Calculated properties

compound; symmetry; system; theory; remark; result; expt.
zinc-blende SiGe; F-43m; F–Sb defect pair (F_i–Sb_Si), an ordered alloy; HSE06; shallow levels aren't counted; stable charge state for all Fermi levels in the gap 0 e; -
NbO2I; Pnma; -; r2SCAN+rVV10; -; effective mass of electrons 0.83 m_0; -
BaSrCu2Se2F2; P4mm; Br on Se's site, site 1a at 0 0 0.5, in the growth that favours it most; r2SCAN with HSE06 band edges; -; "formation energy in the +1 charge state with the Fermi level at the valence band maximum 0.55 eV; formation energy in the -1 charge state with the Fermi level at the valence band maximum 4.73 eV"; -
TiAg9; C2/m; -; r2SCAN; -; "number of electrons in occupied 3d states per Ti atom 2.9; Ti 3d-band center vs. E_F (occupied states) -1.47 eV; number of electrons in occupied 4d states per Ag atom 9.8; Ag 4d-band center vs. E_F (occupied states) -4.88 eV"; -
Sr2RhPt3Ga4; P-4m2; -; r2SCAN; -; "main component V_zz of the EFG tensor at Sr 1.38 ×10²¹ V/m²; EFG asymmetry (Sr) 0.05; Sr NQCC (absolute value) 10.2 MHz; highest pure quadrupole resonance frequency of strontium 1.70 MHz; main component V_zz of the EFG tensor at Rh 3.94 ×10²¹ V/m²; EFG asymmetry (Rh) 0.00"; -
HoCCl6; P21/m; -; r2SCAN+rVV10; -; "density ρ 3.24 g/cm^3; energy above the convex hull of competing phases 22 meV/atom"; -
(100) SmNiO3 surface; Pnma; 2 O termination above Sm; r2SCAN; 4f moments left out; local moment on the nickel atoms nearest the surface 0.83 μ_B; -
Pt5NiGe3; Cm; neutral Ge vacancy (next to 2 Ni and 7 Pt), 27-atom cell, from the pure elements; r2SCAN+SOC; doubtful: it includes the strain energy of another functional's geometry; formation energy 2.2 eV; -
wurtzite GaN; P63mc; Zn on Ga's site; HSE06; -; "(0/-) charge transition level above the VBM 0.34 eV; (0/-) charge transition level below the CBM 2.86 eV"; GaN (P63mc): defect level above the valence band = 1.2 eV (for Zn, acceptor, one of four Zn-related levels), defect level above the valence band = 0.37 eV (for Zn, acceptor, one of five Zn levels)
Fe2(SeO3)3; P63/m; -; r2SCAN+U; -; "rigidity modulus 18.5 GPa; elastic modulus (E) 46.3 GPa; Poisson's ratio σ 0.25; density ρ 4.06 g/cm^3; bulk modulus (K) 29.1 GPa; universal anisotropy index (5G_V/G_R + K_V/K_R − 6) 1.6"; -
β-Li3PO4; -; -; an optimally tuned hybrid (PBE-based); -; "computed band gap indirectness (E_dir − E_g) from the optimally tuned hybrid 0.13 eV; tuned amount of Fock exchange in the short range 38.3 %; position variance ⟨r²⟩ − ⟨r⟩² of the tuning Wannier function 1.81 Å²"; -
Mg3RhCu2; P-3m1; -; r2SCAN; -; "energy width ΔE of the hyperbolic window 0.00 eV; interband ε_2 averaged over 800–2500 nm 28"; -
Mg5VO6; C2/m; -; HSE06; -; computed band gap E_g 3.2 eV; -
β-Ga2O3; -; H–Ti defect pair (H_i–Ti_Ga); HSE06; -; "(2+/+) charge transition level above the VBM 3.13 eV; (2+/+) charge transition level below the CBM 1.05 eV"; -
Ca2Nb3O8; C2/m; -; r2SCAN; -; "first-neighbor distance r(Nb–O) 2.02 Å; first-neighbor distance r(Ca–O) 2.25 Å"; -
Ba2LuFeO6; Fm-3m; -; r2SCAN+U; -; "distance to the convex hull 6 meV/atom; density ρ 7.42 g/cm^3"; -
Sr2MgGa4Ge3; P-4m2; -; r2SCAN; -; "interband ε_2 at 0.5 eV 83; interband ε_2 at 0.75 eV 37; interband ε_2 at 1 eV 23; interband ε_2 at 1.25 eV 23; interband ε_2 at 1.5 eV 30; interband ε_2 at 2 eV 29"; -
LiAgTe; F-43m; -; r2SCAN; -; "number of electrons in occupied 4d states per Ag atom 9.9; DOS-weighted average of E − E_VBM over occupied Ag 4d states -4.86 eV; number of electrons in occupied 5s states per Te atom 1.8; DOS-weighted average of E − E_VBM over occupied Te 5s states -11.53 eV; number of electrons in occupied 5p states per Te atom 4.9; DOS-weighted average of E − E_VBM over occupied Te 5p states -2.92 eV"; -
(001) C5H5CoN5O3 surface; P-1; H termination above HO, from the bulk band edges; HSE06; -; surface EA 3.2 eV; -
Ni14GaAs; P4/mmm; -; r2SCAN; -; "main component V_zz of the EFG tensor at Ga -0.16 ×10²¹ V/m²; EFG asymmetry (Ga) 0.00; Ga NQCC (absolute value) 0.675 MHz; highest pure quadrupole resonance frequency of gallium 0.337 MHz; main component V_zz of the EFG tensor at As 0.95 ×10²¹ V/m²; EFG asymmetry (As) 0.00"; -
Ba3O2(AsO4); Cmc21; -; r2SCAN; -; effective mass of electrons 1.10 m_0; -
B2AsP; P-4m2; As on the B site; HSE06; -; "(2+/+) charge transition level above the VBM 0.92 eV; (2+/+) charge transition level below the CBM 0.88 eV; (+/0) charge transition level above the VBM 1.40 eV; (+/0) charge transition level below the CBM 0.40 eV"; -
BaNiSi; Pnma; -; r2SCAN; -; "elastic stiffness constant C11 70.4 GPa; elastic stiffness constant C12 16.0 GPa; elastic stiffness constant C13 34.3 GPa; elastic stiffness constant C22 167 GPa; elastic stiffness constant C23 17.8 GPa; elastic stiffness constant C33 78.6 GPa"; -
CaLa2Gd2MgSi2O12; I41/acd; -; r2SCAN+U, at the ground state's structure; -; Ce(III) 5d level depth below E_C (est.) 0.28 eV; -
RbHP2O6; C2/c; -; r2SCAN; -; formation energy -2.2 eV per atom; -
Zn5TeSe4; I-4m2; holes in the valence band; r2SCAN + spin-orbit coupling; -; "(PF/τ)_max (300 K) 12 ×10¹⁰ W/(m K² s); (PF/τ)_max (600 K) 32 ×10¹⁰ W/(m K² s); (PF/τ)_max (900 K) 48 ×10¹⁰ W/(m K² s)"; -
Ra2H2Te; I4/mmm; at 300 K; r2SCAN+rVV10; -; "third-order force as a percentage of the second-order force for classical thermal displacements 21; four-phonon percentage of the total scattering rate of heat-carrying phonons 12; coherence contribution to lattice thermal conductivity in percent 3"; -
amorphous Si0.49Al0.45Ti0.06O0.963N0.542; -; -; a learned potential; -; "density ρ 2.849 g/cm^3; atomic number density ρ_0 83.003 atoms/nm³; cation coordination number (average) 4.173"; -
C9H14N4O; P-1; -; r2SCAN+rVV10; -; "main component V_zz of the EFG tensor at O 17.4 ×10²¹ V/m²; EFG asymmetry (O) 0.36; O NQCC (absolute value) 10.8 MHz; highest pure quadrupole resonance frequency of oxygen 3.15 MHz"; -
KEuHgBi; F-43m; -; r2SCAN+rVV10; -; "site-projected magnetic moment of Eu 6.94 μ_B; site-projected magnetic moment of Bi -0.08 μ_B"; -
Y2Fe3Sn5; C2/m; -; r2SCAN; -; "average Y Bader charge 1.61 e; average Fe Bader charge -0.19 e; average Sn Bader charge -0.53 e"; -
MgHgSnS4; Imma; -; r2SCAN; -; "hole effective mass along the a axis 0.55 m_0; hole mass parallel to the c-axis 0.87 m_0; hole effective mass along b 1.8 m_0"; -